Simulation summary

Within MPB, on r2SCAN with the gap of HSE06, Sr4HfTi3O12 (space group I4mm) is found to have a lower wavelength bound of a waveguide's anomalous-dispersion regime of 667 nm.